Computed values

With r2SCAN+rVV10, we obtain for HfGeTe₄ [Cmc2₁] a √⟨u_a²⟩ of Hf at 298 K of 0.083 angstrom, an rms displacement of Hf along the b axis at 298 K of 0.099 angstrom, an rms thermal displacement of Hf atoms parallel to c at 298 K of 0.088 angstrom, a √⟨u_a²⟩ of Ge at 298 K of 0.097 angstrom, an rms displacement of Ge along the b axis at 298 K of 0.112 angstrom and an rms thermal displacement of Ge atoms parallel to c at 298 K of 0.096 angstrom. With r2SCAN+U, we obtain for Fe₂TiO₅ (ferric titanate) [C2/c] a √⟨u_a²⟩ of Fe at 298 K of 0.064 angstrom, an rms displacement of Fe along the b axis at 298 K of 0.068 angstrom, an rms thermal displacement of Fe atoms parallel to c at 298 K of 0.070 angstrom, a √⟨u_a²⟩ of Ti at 298 K of 0.076 angstrom, an rms displacement of Ti along the b axis at 298 K of 0.064 angstrom and an rms thermal displacement of Ti atoms parallel to c at 298 K of 0.079 angstrom. Calculations on AgAlGeSe4 [I-4] with r2SCAN+rVV10 yield an rms thermal displacement of Se atoms parallel to c at 298 K of 0.116 angstrom and an rms displacement of Se perpendicular to c at 298 K of 0.113 angstrom. Calculations on high-pressure vanadyl pyrophosphate with r2SCAN+U yield a √⟨u_a²⟩ of V at 298 K of 0.060 angstrom, an rms displacement of V along the b axis at 298 K of 0.063 angstrom, an rms thermal displacement of V atoms parallel to c at 298 K of 0.065 angstrom, a √⟨u_a²⟩ of P at 298 K of 0.063 angstrom, an rms displacement of P along the b axis at 298 K of 0.056 angstrom and an rms thermal displacement of P atoms parallel to c at 298 K of 0.068 angstrom. With r2SCAN meta-GGA, we obtain for SrCu₂Ge₂ [I4/mmm] an rms thermal displacement of Sr atoms parallel to c at 298 K of 0.090 angstrom, an rms displacement of Sr perpendicular to c at 298 K of 0.080 angstrom, an rms thermal displacement of Cu atoms parallel to c at 298 K of 0.091 angstrom, an rms displacement of Cu perpendicular to c at 298 K of 0.115 angstrom, an rms thermal displacement of Ge atoms parallel to c at 298 K of 0.093 angstrom and an rms displacement of Ge perpendicular to c at 298 K of 0.089 angstrom. Calculations on CdBeSe₂ [Pmc2₁] with r2SCAN meta-GGA yield a √⟨u_a²⟩ of Se at 298 K of 0.101 angstrom, an rms displacement of Se along the b axis at 298 K of 0.098 angstrom and an rms thermal displacement of Se atoms parallel to c at 298 K of 0.094 angstrom. With r2SCAN meta-GGA, we obtain for SrGeOS2 [P212121] a √⟨u_a²⟩ of O at 298 K of 0.110 angstrom, an rms displacement of O along the b axis at 298 K of 0.105 angstrom, an rms thermal displacement of O atoms parallel to c at 298 K of 0.124 angstrom, a √⟨u_a²⟩ of S at 298 K of 0.133 angstrom, an rms displacement of S along the b axis at 298 K of 0.117 angstrom and an rms thermal displacement of S atoms parallel to c at 298 K of 0.129 angstrom. Calculations on K₂Li₁₄Zr₃O₁₄ [Immm] with r2SCAN meta-GGA yield a √⟨u_a²⟩ of K at 298 K of 0.146 angstrom, an rms displacement of K along the b axis at 298 K of 0.181 angstrom, an rms thermal displacement of K atoms parallel to c at 298 K of 0.137 angstrom, a √⟨u_a²⟩ of Li at 298 K of 0.095 angstrom, an rms displacement of Li along the b axis at 298 K of 0.115 angstrom and an rms thermal displacement of Li atoms parallel to c at 298 K of 0.106 angstrom. Calculations on SrZrWO₆ [P3̄1c] with r2SCAN meta-GGA yield an rms thermal displacement of O atoms parallel to c at 298 K of 0.100 angstrom and an rms displacement of O perpendicular to c at 298 K of 0.104 angstrom. Calculations on MnSn₂Te₄ [C2/m] with r2SCAN+rVV10 yield a √⟨u_a²⟩ of Mn at 298 K of 0.121 angstrom, an rms displacement of Mn along the b axis at 298 K of 0.120 angstrom, an rms thermal displacement of Mn atoms parallel to c at 298 K of 0.157 angstrom, a √⟨u_a²⟩ of Sn at 298 K of 0.138 angstrom, an rms displacement of Sn along the b axis at 298 K of 0.133 angstrom and an rms thermal displacement of Sn atoms parallel to c at 298 K of 0.128 angstrom. With r2SCAN+rVV10, we obtain for α-SnS [Pnma] a √⟨u_a²⟩ of Sn at 298 K of 0.137 angstrom, an rms displacement of Sn along the b axis at 298 K of 0.114 angstrom, an rms thermal displacement of Sn atoms parallel to c at 298 K of 0.124 angstrom, a √⟨u_a²⟩ of S at 298 K of 0.141 angstrom, an rms displacement of S along the b axis at 298 K of 0.104 angstrom and an rms thermal displacement of S atoms parallel to c at 298 K of 0.106 angstrom. With r2SCAN meta-GGA, we obtain for anti-CdI2-type dititanium oxide an rms thermal displacement of Ti atoms parallel to c at 298 K of 0.058 angstrom, an rms displacement of Ti perpendicular to c at 298 K of 0.059 angstrom, an rms thermal displacement of O atoms parallel to c at 298 K of 0.063 angstrom and an rms displacement of O perpendicular to c at 298 K of 0.065 angstrom.